First-principles data

titanium vanadium telluride (Ti2VTe4) in No. 8 by r²SCAN => mean Bader charge on titanium atoms 1.39 e, mean Bader charge on vanadium atoms 1.09 e, mean Bader charge on tellurium atoms -0.97 e
cobalt platinum silicide (CoPtSi4) in No. 123 by r²SCAN => mean Bader charge on cobalt atoms -1.01 e, mean Bader charge on platinum atoms -2.00 e, mean Bader charge on silicon atoms 0.75 e
Sc-Pt-Au compound Sc4PtAu3 in No. 25 by r²SCAN => mean Bader charge on scandium atoms 1.65 e, mean Bader charge on platinum atoms -1.82 e, mean Bader charge on gold atoms -1.60 e
titanium zinc antimonide (TiZnSb) in No. 129 by r²SCAN => mean Bader charge on titanium atoms 1.01 e, mean Bader charge on zinc atoms -0.08 e, mean Bader charge on antimony atoms -0.93 e
spiroffite (Mn2Te3O8) by r2SCAN+U => mean Bader charge on manganese atoms 1.58 e, mean Bader charge on tellurium atoms 2.35 e, mean Bader charge on oxygen atoms -1.28 e
copper magnesium chloride (Cu5MgCl12) in No. 12 by r2SCAN+U+rVV10 => mean Bader charge on copper atoms 1.01 e, mean Bader charge on magnesium atoms 1.73 e, mean Bader charge on chlorine atoms -0.57 e
MnPt2 in I41/amd by r²SCAN => mean Bader charge on manganese atoms 1.04 e, mean Bader charge on platinum atoms -0.52 e
Ba7At2Cl12 in No. 174 by r2SCAN+rVV10 => mean Bader charge on barium atoms 1.60 e, mean Bader charge on astatine atoms -0.72 e, mean Bader charge on chlorine atoms -0.81 e